{"compound": "Cl6 Cu1 Ni1", "space_group": "R-3, rhombohedral", "method": "PBEsol+DMFT", "electronic specific heat coefficient [mJ/(mol K²)]": 25.456}
{"compound": "Cu1 Pd1 Y1", "space_group": "C2/m, monoclinic", "method": "r2SCAN meta-GGA", "convex hull distance ΔE_hull [meV per atom]": 42, "cohesive energy (E_coh) [eV/atom]": 4.63, "total DOS at the Fermi energy [per eV per atom]": 0.46, "γ_band [mJ/(mol K²)]": 3.24, "crystal density [g/cm3]": 7.69}
{"compound": "NbFePd4", "space_group": "Cmmm", "method": "r2SCAN meta-GGA", "convex hull distance ΔE_hull [meV per atom]": 68, "cohesive energy (E_coh) [eV/atom]": 4.85, "total DOS at the Fermi energy [per eV per atom]": 0.60, "γ_band [mJ/(mol K²)]": 8.46, "crystal density [g/cm3]": 10.67}
{"compound": "Y2Cu2Si", "space_group": "C2/c", "method": "r2SCAN meta-GGA", "convex hull distance ΔE_hull [meV per atom]": 94, "cohesive energy (E_coh) [eV/atom]": 4.58, "total DOS at the Fermi energy [per eV per atom]": 0.59, "γ_band [mJ/(mol K²)]": 7.00, "crystal density [g/cm3]": 5.86}
{"compound": "Ga3 Ni12 Si1", "space_group": "P4/mmm, tetragonal", "method": "r2SCAN meta-GGA", "convex hull distance ΔE_hull [meV per atom]": 1, "cohesive energy (E_coh) [eV/atom]": 4.63, "total DOS at the Fermi energy [per eV per atom]": 0.59, "γ_band [mJ/(mol K²)]": 22.2, "crystal density [g/cm3]": 8.96}
{"compound": "B1 Fe4 Hf1", "space_group": "P6/mmm, hexagonal", "method": "r2SCAN meta-GGA", "convex hull distance ΔE_hull [meV per atom]": 155, "cohesive energy (E_coh) [eV/atom]": 5.38, "total DOS at the Fermi energy [per eV per atom]": 0.49, "γ_band [mJ/(mol K²)]": 6.96, "crystal density [g/cm3]": 9.44, "ΔE_f with SOC [eV/atom]": -0.179}
{"compound": "LaTaO4", "space_group": "C2/c", "method": "a learned potential, harmonic, on a structure that the potential relaxed and DFT didn't", "first phononic band gap edge ratio from a machine-learned interatomic potential (upper/lower, 1 when there is no gap)": 1.03, "zero-point vibrational energy (ZPVE) from a machine-learning interatomic potential [meV per atom]": 65.3, "MLIP vibrational entropy S_vib at 298 K [J/(mol K)]": 123.6}
{"compound": "cubic BAs", "space_group": "F-43m, cubic", "experiment": "heat capacity 34 J/(mol K) (zincblende, 300 K)", "method": "r2SCAN meta-GGA", "C_V at 50 K [J/(mol K)]": 3.2, "C_V at 100 K [J/(mol K)]": 12.6, "C_V at 200 K [J/(mol K)]": 25.4, "C_V at 298 K [J/(mol K)]": 34.0, "C_V at 600 K [J/(mol K)]": 44.6, "C_V at 1000 K [J/(mol K)]": 47.8}
{"compound": "Cu6Sn5 (Cu → Pt substitution at 1 of 12 Cu sites)", "method": "r2SCAN meta-GGA", "volumetric change from elements to compound [%]": -6.01, "heat of formation [eV/atom]": -0.1004, "energy with respect to the most stable combination of other phases [eV/atom]": 0.0085}
{"compound": "Pd9 Sn2 Y1", "space_group": "P4/mmm, tetragonal", "method": "r2SCAN meta-GGA", "convex hull distance ΔE_hull [meV per atom]": 3, "cohesive energy (E_coh) [eV/atom]": 4.59, "total DOS at the Fermi energy [per eV per atom]": 0.16, "γ_band [mJ/(mol K²)]": 4.7, "crystal density [g/cm3]": 10.83, "ΔE_f with SOC [eV/atom]": -0.619}
{"compound": "PtPdCu2", "space_group": "Fm-3m", "method": "GGA-PBEsol", "lowest ω_opt(Γ) (< 0 if imaginary) [cm-1]": 138.4, "linear CTE α_avg (300 K) [ppm/°C]": 11.38, "Gruneisen gamma at 300 K": 2.287, "heat capacity at 300 K under constant pressure [J/(mol K)]": 99.20, "absolute entropy at 298.15 K [J/(mol K)]": 144.20}
{"compound": "BaMgZn2", "space_group": "Pnma", "method": "r2SCAN meta-GGA", "convex hull distance ΔE_hull [meV per atom]": 31, "cohesive energy (E_coh) [eV/atom]": 1.84, "total DOS at the Fermi energy [per eV per atom]": 0.49, "γ_band [mJ/(mol K²)]": 4.60, "crystal density [g/cm3]": 4.51}
{"compound": "Be1 Cd1 Se2", "space_group": "Cm, monoclinic", "method": "r2SCAN meta-GGA", "lowest ω_opt(Γ) (< 0 if imaginary) [cm-1]": 39.55, "linear CTE α_avg (300 K) [ppm/°C]": 6.880, "Gruneisen gamma at 300 K": 0.784, "heat capacity at 300 K under constant pressure [J/(mol K)]": 89.72, "absolute entropy at 298.15 K [J/(mol K)]": 130.60}
{"compound": "Mn2 O7 Tm2", "space_group": "Fd-3m, cubic", "method": "r2SCAN, quasi-harmonic to first order, at constant pressure, with the electrons' part, if any", "C_p(300 K) from r2SCAN [J/(mol K)]": 208}
{"compound": "As2 Si2 Ta1 V1", "space_group": "P4mm, tetragonal", "system": "ε_biax = +1.2% in the (110) plane", "method": "PBEsol+DMFT", "electronic specific heat coefficient [mJ/(mol K²)]": 4.830}
{"compound": "Ag1 La4 O1 Sn1", "space_group": "Cmcm, orthorhombic", "method": "r2SCAN meta-GGA", "convex hull distance ΔE_hull [meV per atom]": 63, "cohesive energy (E_coh) [eV/atom]": 4.74, "total DOS at the Fermi energy [per eV per atom]": 0.49, "γ_band [mJ/(mol K²)]": 8.05, "crystal density [g/cm3]": 6.53, "ΔE_f with SOC [eV/atom]": -1.215}
{"compound": "Fe1 Na1 O8 Tc2", "space_group": "C2/m, monoclinic", "method": "r2SCAN+U", "convex hull distance ΔE_hull [meV per atom]": 108, "total DOS at the Fermi energy [per eV per atom]": 0.29, "γ_band [mJ/(mol K²)]": 8.3, "crystal density [g/cm3]": 3.77}
{"compound": "ZrMo2Te6", "space_group": "P-31m", "method": "PBEsol+DMFT", "electronic specific heat coefficient [mJ/(mol K²)]": 16.200}
{"compound": "P1 V3", "space_group": "I-4, tetragonal", "method": "r2SCAN meta-GGA", "convex hull distance ΔE_hull [meV per atom]": 16, "cohesive energy (E_coh) [eV/atom]": 5.07, "total DOS at the Fermi energy [per eV per atom]": 0.71, "γ_band [mJ/(mol K²)]": 6.64, "crystal density [g/cm3]": 5.99}
{"compound": "Er2Ni12P7", "space_group": "P-6", "method": "r2SCAN meta-GGA", "convex hull distance ΔE_hull [meV per atom]": 0.0, "total DOS at the Fermi energy [per eV per atom]": 0.47, "γ_band [mJ/(mol K²)]": 23.3, "crystal density [g/cm3]": 8.22}
{"compound": "melt-quenched amorphous Zn–Si–W–O (22.8 at.% Zn, 11.8 at.% Si, 4.7 at.% W and 60.6 at.% O)", "method": "r2SCAN+rVV10", "remark": "a learned potential made the glass", "vibrational entropy S_vib at 300 K [k_B per atom]": 2.43, "zero-point energy (ZPE) [meV per atom]": 77.3}
{"compound": "MoNi3", "space_group": "P63/mmc", "method": "PBEsol+DMFT", "electronic specific heat coefficient [mJ/(mol K²)]": 12.772}
{"compound": "Co1 Mn1 Pd1 V1", "space_group": "Pmmm, orthorhombic", "system": "keeping the VMnCoNi lattice", "method": "PBEsol+DMFT", "electronic specific heat coefficient [mJ/(mol K²)]": 26.184}
{"compound": "V4 W5", "space_group": "C2/m, monoclinic", "method": "r2SCAN meta-GGA", "convex hull distance ΔE_hull [meV per atom]": 0.0, "cohesive energy (E_coh) [eV/atom]": 6.59, "total DOS at the Fermi energy [per eV per atom]": 0.68, "γ_band [mJ/(mol K²)]": 14.49, "crystal density [g/cm3]": 14.14, "ΔE_f with SOC [eV/atom]": -0.077}